First-principles data

Formula & Space group & Theory & Result \\
\hline
C10H11N3O & Cc & r²SCAN+rVV10 & number of electrons in occupied 2p states per N atom 3.5; VBM-referenced center of mass of the occupied N 2p partial DOS -4.82 eV \\
Ba3CrN3 & P63/m & DFT-r2SCAN & number of electrons in occupied 5p states per Ba atom 6.0; mean energy of the filled barium 5p states measured from the Fermi level -13.94 eV; number of electrons in occupied 3d states per Cr atom 4.5; mean energy of the filled chromium 3d states measured from the Fermi level -3.58 eV; number of electrons in occupied 2p states per N atom 4.3; mean energy of the filled nitrogen 2p states measured from the Fermi level -3.58 eV \\
CeFeH5 & Immm & DFT-r2SCAN & number of electrons in occupied 1s states per H atom 1.1; mean energy of the filled hydrogen 1s states measured from the Fermi level -4.65 eV \\
Au5GaAl & Imma & DFT-r2SCAN & number of electrons in occupied 5d states per Au atom 9.7; mean energy of the filled gold 5d states measured from the Fermi level -4.85 eV; number of electrons in occupied 4s states per Ga atom 1.4; mean energy of the filled gallium 4s states measured from the Fermi level -6.32 eV; number of electrons in occupied 4p states per Ga atom 2.2; mean energy of the filled gallium 4p states measured from the Fermi level -4.03 eV \\